The (10-10) surface of TiMoC2 (space group R-3m) (5.3 Å film) was studied in DFT (r2SCAN), where its average nearest-neighbor distance equals 1.979 angstrom, its slab thickness between the outermost nuclei equals 4.318 angstrom and its shortest nearest-neighbor distance equals 1.897 angstrom. Ca$_6$ZnGa (1 0 0) (space group I4/mmm, No. 139) (thickness t = 7.8 Å) was studied in DFT (r2SCAN), where its average nearest-neighbor distance equals 3.300 angstrom, its slab thickness between the outermost nuclei equals 5.458 angstrom and its shortest nearest-neighbor distance equals 3.085 angstrom.